Calculated properties

## P4Si2Ti (R3m), start: r²SCAN
G₀W₀@r2SCAN results
lowest direct QP gap from one-shot GW starting from r2SCAN: 1.10 eV
smallest vertical gap minus band gap by single-shot GW on r2SCAN orbitals: 0.50 eV

## potassium cadmium fluoride (Pnma), start: r²SCAN
G₀W₀@r2SCAN results
lowest direct QP gap from one-shot GW starting from r2SCAN: 7.93 eV
smallest vertical gap minus band gap by single-shot GW on r2SCAN orbitals: 0.04 eV